Simulation summary

r²SCAN run on ScZr7Ru in R3, (21-31) surface finished: surface energy = 1.7 J/m²
HSE06 run on (0001) P₂Se₆Si surface in R3, top layer 3 Se, then P, from the bulk band edges finished: surface ionization energy = 6.2 eV
r2SCAN+rVV10 run on CsScHf3Se8 in P-3m1 finished: net moment = 0.0 μB per atom
r2SCAN with HSE06 band edges run on ordered In₀.₁₂₅Al₀.₈₇₅N in Cm, N on the In site (N(In)) finished: transition level above valence band (+2/+1) = 1.22 eV, transition level below conduction band (+2/+1) = 3.31 eV, transition level above valence band (+1/0) = 2.43 eV, transition level below conduction band (+1/0) = 2.10 eV, transition level above valence band (0/-1) = 2.61 eV, transition level below conduction band (0/-1) = 1.92 eV
r²SCAN run on Pd-In-Bi compound Pd₁₅In₄Bi in P4/mmm finished: resistivity times mean free path along worst axis = 24.8 ×10⁻¹⁶ Ω m²
r2SCAN+rVV10 run on SrPb2MgCl8 in P2/m finished: mean Bader basin volume (Sr) = 19.3 Å³, mean Bader basin volume (Pb) = 24.0 Å³, mean Bader basin volume (Mg) = 5.7 Å³, mean Bader basin volume (Cl) = 33.5 Å³
rVV10 run on tantalum nickel boride TaNi₂B₂ in I4/mmm, constrained to the HfNi₂B₂ lattice finished: density of states within about 0.2 eV of the Fermi level = 0.648 states/eV per atom
HSE06 run on CsGeO6I in P312 (remark: without LO-TO splitting) finished: top optical phonon = 734 cm⁻¹
r2SCAN+U run on B₂Ba₂CoO₆ in C2/m, T = 600 K finished: lattice thermal conductivity = 1.4 W/(m K), isotopically pure lattice thermal conductivity = 1.4 W/(m K), lattice thermal conductivity in 100 nm grains = 1.3 W/(m K), lattice thermal diffusivity = 0.47 mm²/s, isochoric heat capacity = 2.89 MJ/(m³ K), heat capacity weighted anharmonic linewidth percent of frequency = 7.1
r²SCAN run on ScAu2In2 in Pmmn finished: computed band gap = 0.0 eV
HSE06 run on ClO₄ReSr in C2/m finished: computed least direct gap = 3.71 eV, computed band gap with spin-orbit coupling = 3.47 eV, computed least direct gap with spin-orbit coupling = 3.69 eV
r2SCAN+rVV10 run on Sr₃P₂ (strontium phosphide) in Ia-3 finished: mean phonon frequency (Sr) = 111 cm-1, mean phonon frequency (P) = 206 cm-1
r²SCAN run on Mo-Fe-Ir compound MoFe₃Ir₁₂ in P4/mmm finished: largest spin moment within a sphere = 3.30 μB
HSE06 run on I-42d CuAlS₂(110) on top of F-43m ZnS(110) finished: valence offset (film less substrate) = 0.70 eV
r²SCAN run on Ca-Ni-Sn compound Ca₃Ni₂Sn₇ in Cmmm finished: mean energy of a set of vacancies = 0.42 eV
r2SCANh run on PbSb2O6-type strontium metaantimonate in P-31m finished: static permittivity = 8
r²SCAN run on LiErP4O12 in C2/c finished: electron density of states mass = 0.53 m_e, effective density of conduction states at 300 K = 9.6e+18 per cm³, distance to the next conduction band = 0.79 eV, hole mass = 17 m_e, hole density of states mass = 14 m_e, effective density of valence states at 300 K = 1.3e+21 per cm³
AK13 run on cesium potassium actinium telluride Cs₂KAc₃Te₆ in C2/m finished: mean electronic relative permittivity = 4.389, long-wavelength refractive index (mean over directions) = 2.095
r2SCAN+rVV10 run on P2₁/m ZrSe₃(001) deposited on Pna2₁ CdP₂(100) finished: work of separation = 0.33 J/m², shortest distance across = 2.82 Å, interface dipole = 0.16 eV
r²SCAN run on plutonium aluminum silicide PuAl₂Si₂ in Imma finished: volume = 17 Å³ per atom
r2SCAN + spin-orbit coupling run on shortite C₃Ca₂Na₂O₉, hole carriers finished: Seebeck coefficient at 300 K (doping 1e+18 per cm³) = 651 μV/K, Seebeck coefficient at 300 K (doping 1e+19 per cm³) = 453 μV/K, Seebeck coefficient at 300 K (doping 1e+20 per cm³) = 260 μV/K, Seebeck coefficient at 300 K (doping 1e+21 per cm³) = 96 μV/K
r²SCAN run on rubidium lanthanum chromium oxide RbLaCr₂O₈ in P4/nnc finished: computed band gap = 2.7 eV
r²SCAN run on Ni-Ga-Al compound Ni₃GaAl₂ in P4/mmm finished: field gradient Vzz (Ga) = -1.22 ×10²¹ V/m², field gradient's asymmetry (Ga) = 0.00, quadrupole coupling size (Ga) = 5.05 MHz, highest NQR line (Ga) = 2.53 MHz, field gradient Vzz (Al) = 0.20 ×10²¹ V/m², field gradient's asymmetry (Al) = 0.00
r²SCAN run on Ni-Ir-Zn compound NiIrZn₂ in P4/mmm finished: computed band gap with spin-orbit coupling = 0.00 eV